First-principles data

Mn3Ir7Si6 in R-3m was studied in DFT-r2SCAN, where its volume equals 15 A^3/atom.
Within DFT-HSE06, LiCeP4O12 (lithium cerium tetraphosphate) in C2/c, #15 is found to have a computed E_g^dir of 4.84 eV.
Within DFT-r2SCAN, Fe2Co in P4/mmm, #123 is found to have an imaginary part of the dielectric constant due to interband transitions at 3 eV of 17 and an imaginary part of the dielectric constant due to interband transitions at 5 eV of 5.1.
Within DFT-r2SCAN, La3Ni4Ge4 in Immm is found to have a density of 7.35 g/cm^3.
The (100) facet of A15 Zr3Au (terminated by half a layer of Zr, with Zr2Au beneath) was studied in DFT-r2SCAN, where its mean surface energy γ equals 1.89 J/m2 and its average of the principal surface stresses (mean of both faces, tension positive) equals 1.8 N/m.
Ca2Bi in I4/mmm, #139 was studied in r2SCAN+rVV10, where its ab-plane hole mass equals 1.3 mₑ and its hole eff. mass (c direction) equals 1.9 mₑ.
NaNd4N2I7 in Pna2_1, #33 was studied in DFT-HSE06 (remark: 4f levels left out), where its computed E_g equals 3.6 eV.
Within PBE0, Ba on Hf's site next to a vacancy of O in monoclinic HfO2 in P21/c is found to have a (0/-1) level relative to the valence band maximum of 5.06 eV, a (-1/-2) level relative to the valence band maximum of 5.54 eV and a (-2/-3) level relative to the valence band maximum of 5.99 eV.
CrPtF6 in P-1, #2 (AFM, alternating (010) planes) was studied in DFT-r2SCAN, where its computed E_g equals 1.3 eV.
Within DFT-r2SCAN, WC-type ZrSe in P-6m2 is found to have a volume of 20 A^3/atom.
NaAsBr4 in C2/c, #15 was studied in r2SCAN+rVV10, where its b-axis hole mass m_h,b equals 1.1 mₑ, its m* of holes at 14° from the c-axis equals 1.7 mₑ and its m_h* (14° from a*) equals 5.6 mₑ.
Within DFT-r2SCAN, Zr2AuGa3 in Fmmm, #69 is found to have a R(450 nm) of 52 %, a R(550 nm) of 51 %, a R(633 nm) of 51 % and a R(650 nm) of 51 %.
Within DFT-r2SCAN, Hf6C2ON3 in C2/m, #12 is found to have a lightness (L*) of 89, a colour parameter a* of -4, a CIELAB b* of 18 and a chroma C* of 19.
Cd4TeSe3 in R3m, #160 was studied in r2SCAN+rVV10 and r2SCAN (remark: signs depend on the cell's orientation), where its piezo coefficient d15 equals -4.7 pC/N, its piezo coefficient d22 equals 3.2 pC/N, its piezo coefficient d31 equals -2.3 pC/N and its piezo coefficient d33 equals 5.2 pC/N.
Within SCAN+rVV10, BaSr2CaO4 in Cmmm is found to have a formation enthalpy of -3.0 eV per atom.
Within DFT-r2SCAN, Sc2Mg2InGa in P-6m2, #187 is found to have a density of states at the Fermi level of 0.62 per eV per atom.